Calculated properties

compound; symmetry; functional; result
Fe₁₃Ir₃; Amm2, #38; r2SCAN; volume of the unit cell (32 atoms) 397.4 Å³
ordered YOBr₀.₅Cl₀.₅; P4mm, #99; SevenNet-0 (machine-learned potential); "unit cell volume 135.2 Å³; number of atoms in the cell 6"